* BiZrO4 [P-1, #2]: Meep, on r²SCAN+rVV10 with the gap of HSE06 efficiency η of a metalens zone (λ = 633 nm) 53.7 %